Calculated properties

Crystal	Space group	Method	Total spin moment [μB/formula unit]
KSbF6	P42/mcm	r2SCAN meta-GGA	0.00